DFT results

formula	symmetry	case	functional	result
NaInS2	P-3m1	-	PET-MAD-S 1.6 (machine-learned potential)	formation energy from the elements -1.11 eV/atom
CN$_3$RuTi$_3$	No. 25	-	SevenNet-l3i5 (machine-learned potential)	lowest Γ-point phonon frequency excluding acoustic modes (imaginary reported as negative) 47.72 cm⁻¹
CeMgNa$_2$Se$_4$	No. 10	-	r2SCAN+rVV10	EFG tensor eigenvalue V$_{zz}$ for Ce -5.59 ×10²¹ V/m²; asymmetry parameter of the electric field gradient at Ce 0.79; EFG tensor eigenvalue V$_{zz}$ for Mg -0.24 ×10²¹ V/m²; asymmetry parameter of the electric field gradient at Mg 0.72; magnitude of the Mg quadrupole coupling constant 1.14 MHz; highest NQR transition frequency for Mg 0.317 MHz
Ga$_3$NbV$_4$	No. 123	-	DFT (r2SCAN)	volume per atom 14.9 Å^3/atom
Nb$_{18}$O$_{50}$P$_3$	No. 1	-	DFT (r2SCAN)	Nb 4d electron count per atom (filled states) 2.5; mean energy of the filled niobium 4d states measured from the Fermi level -6.33 eV; P 3p electron count per atom (filled states) 1.5; mean energy of the filled phosphorus 3p states measured from the Fermi level -7.37 eV; O 2p electron count per atom (filled states) 4.8; mean energy of the filled oxygen 2p states measured from the Fermi level -5.15 eV
RbNiCl3	P63/mmc	(11-20) surface, ending in Cl over RbNiCl	r2SCAN+U	specific surface energy 0.21 J/m2
Co$_8$La$_3$Mg	No. 160	-	DFT (r2SCAN)	magnetic polarization J 0.17 T; spin polarization of the density of states at the Fermi level -35 %
Ti4Co2Pd3Sn4	P42/nmc	-	DFT (r2SCAN)	K$_0$ 137 GPa
K$_2$OSe$_3$U	No. 71	-	r2SCAN + SOC	band gap E$_g$ including spin-orbit coupling (r2SCAN) 0.25 eV
Al$_2$BaO$_7$Sb$_2$	No. 155	-	DFT (r2SCAN)	average Ba Bader charge 1.71 e; average Al Bader charge 2.56 e; average Sb Bader charge 1.87 e; average O Bader charge -1.51 e
Ir$_4$MgSn$_6$	No. 121	-	DFT (r2SCAN)	DOS(E$_F$) 0.18 per eV per atom
CaF2-type nickel disilicide	-	under biaxial strain of +0.75% in the (110) plane	GFN1-xTB (tight binding)	strain energy per atom 0.466 meV atom⁻¹; mean in-plane normal stress in the tension-positive convention 0.608 GPa